Calculated properties

NpSe3 [P21/m], sheet, number of layers: 1 / rVV10 / cleavage energy: 0.36 J/m²
CdZnTe2 [R3m], Te on Cd's site / r2SCAN+rVV10 with HSE06 band edges / zero phonon line (hole capture at charge -1): 1.11 eV / relaxation energy (hole capture at charge -1): 0.66 eV / emission peak if radiative (hole capture at charge -1): 0.45 eV / emission width at 300 K (hole capture at charge -1): 0.44 eV
Hf2SnS4Se2 [Cm] / r2SCAN+D3(BJ) / lowest optical phonon at the zone centre (negative if imaginary): 51.60 cm⁻¹
PdSe2O5 [C2/c], Pd self-interstitial / r2SCAN+rVV10 with HSE06 band edges / transition level above valence band (+1/0): 1.29 eV / transition level below conduction band (+1/0): 1.57 eV
Ga8Mg2Ba3Li2N12 [Cm] / r²SCAN / volume: 13.0 Å³ per atom
La4Pt3Ga [Pmm2] / r²SCAN / volume: 26.0 Å³ per atom
TbHoO4H2 [Pm] / r²SCAN / electron density of states mass: 0.47 m_e / effective density of conduction states at 300 K: 8e+18 per cm³ / distance to the next conduction band: 0.53 eV / hole mass: 1.7 m_e / hole density of states mass: 2.3 m_e / effective density of valence states at 300 K: 8.7e+19 per cm³
P-6m2 WC (10-10) deposited on Pnma NiGe (001) / r2SCAN+rVV10 / work of separation: 3.02 J/m² / shortest distance across: 1.93 Å / contact potential: 1.04 eV
wurtz-kesterite SnCdAg2S4, H at an interstitial site, in the growth regime where the defect forms most readily / r2SCAN+rVV10 with HSE06 band edges / formation energy with Fermi level at valence band top (charge +1): 0.25 eV / formation energy with Fermi level at valence band top (charge -1): 2.84 eV
Ru2TiY [P4/mmm] / r²SCAN / resistivity times mean free path along worst axis: 12.1 ×10⁻¹⁶ Ω m²
AuSb [Cmcm] / HSE / density of states within about 0.2 eV of the Fermi level: 0.295 states/eV per atom / mean Fermi velocity: 9.996 10⁵ m/s
Ir2CaSrO6 [C2/m], (2,2) superlattice / SevenNet-l3i5 (machine-learned potential) / formation energy: -1.65 eV per atom
Ga3PdSr [Cmcm] / GGA-PBEsol / volume: 19.7 Å³ per atom
HgPb7Te8 [Pmmm] / GFN1-xTB (tight binding) / lowest optical phonon at the zone centre (negative if imaginary): 20.67 cm⁻¹
manganese distannide (MnSn2) [P4/mmm] / GGA-PBEsol (remark: not the ground state) / formation energy: 0.17 eV per atom; vs experimental value: MnSn2 (tetragonal, I4/mcm): formation enthalpy = -27.4 kJ/mol (298 K)
4H-silicon carbide, Ga atom occupying a C lattice site, Wyckoff 2b, x = 1/3, y = 2/3, z = 0.44, at the chemical potential limit most favourable to the defect / r2SCAN with HSE06 band edges (remark: further charges may be stable) / formation energy with Fermi level in mid gap: 6.02 eV